r²SCAN+U+rVV10 gives tetragonal scheelite bismuth vanadate (I4₁/a) a magnetic moment per formula unit of 0.00 μB.

DFT-r2SCAN gives tetragonal Ba₇LaIn₄Ta₄O₂₄ (P4̄2m) a net magnetic moment of 0.00 μB per formula unit.

DFT-r2SCAN predicts that hexagonal Ba₃Al₅ intermetallic (P6₃/mmc) has a total spin moment of 0.00 μB/formula unit.

DFT-r2SCAN gives hexagonal NdCo₃Si₂ (neodymium cobalt silicide) (P6/mmm) (remark: 4f moments left out) a magnetic moment of 0.00 μB per formula unit.

DFT-r2SCAN predicts that orthorhombic Zr₃MnIr₂ intermetallic (Cmmm) has a net magnetic moment of 2.50 μB/formula unit.

DFT-r2SCAN predicts that pyrochlore-type Am₂Zr₂O₇ has a magnetic moment of 12.00 μB/formula unit.

DFT-HSE06 gives Fe2Pt2PdMn2Ni (C2/m) (remark: doubtful: it relaxed to a cell whose proportions differ from the given one's by over 8%; another spin order may be lower) a net magnetic moment of 17.00 μB/formula unit.

DFT-r2SCAN gives tetragonal Ni₂IrPt intermetallic (P4/mmm) a net moment per formula unit of 0.00 μB.

r²SCAN+U predicts that monoclinic InUBr₅ (indium uranium bromide) (C2/c) has a total spin moment per formula unit of 0.00 μB.

r²SCAN+rVV10 predicts that orthorhombic HfRu₂Te₆ (hafnium ruthenium telluride) (Pmn2₁) has a total magnetic moment per formula unit of 0.00 μB.

rev-vdW-DF2 predicts that rhombohedral CrNiCl₆ (chromium nickel chloride) (R3) (remark: not the ground state) has a total spin moment of 1.95 μB per formula unit.

r²SCAN+rVV10 gives orthorhombic GeS₂F₁₂ (Pnnm) a net moment per formula unit of 0.00 μB.